Calculated properties

r2SCAN predicts that the titanium molybdenum hydride TiMoH4 (R-3m) has a density ρ of 5.78 g cm⁻³, an E_hull (compound itself excluded from the hull) of 23 meV atom⁻¹, a cohesive energy of 3.53 eV/atom and an electronic DOS g(E_F) of 0.38 per eV per atom. r2SCAN predicts that ScBeAlC2 (P21/m) has a density ρ of 3.34 g cm⁻³ and a cohesive energy of 5.83 eV/atom. r2SCAN gives Cs2CrTiCl6 (C2/m) a density ρ of 3.38 g cm⁻³, an E_hull (compound itself excluded from the hull) of 25 meV atom⁻¹ and a cohesive energy of 3.68 eV/atom. PBEsol predicts that Cs6CdC48 (Cmmm) (wavelength: 633, thickness: 10) has a lowest of the three principal plasma energies of 1.31 eV, a principal plasma energy ratio ħω_p,mid/ħω_p,max of 0.95, a spectral width of the transparent region above the lowest plasmon frequency of 0.51 eV, a reflectivity R(λ = 633 nm) of 46 %, a quasi-static Q_LSPR (−ε_1/ε_2) at 633 nm of 0.00 and a perceptual lightness L* of 45.